{"formula": "GeO", "sg": "P212121", "xc": "AMSET without the carriers' screening of phonons (r2SCAN's bands fitted to HSE06's, with spin-orbit coupling)", "μe (AMSET, 900 K) [cm² V⁻¹ s⁻¹]": 13, "peak n-type thermoelectric power factor S²σ at 900 K from AMSET [μW/(cm K²)]": 5.3, "Seebeck coefficient calculated with AMSET at 900 K and an electron concentration of 10¹⁹ cm⁻³ [μV/K]": -354, "peak n-type ZT at 900 K with an assumed lattice thermal conductivity": 0.36, "μe (AMSET, 900 K, second-best axis) [cm² V⁻¹ s⁻¹]": 9, "polar optical phonon scattering rate of electrons in the pure crystal at 900 K [per ps]": 246.5}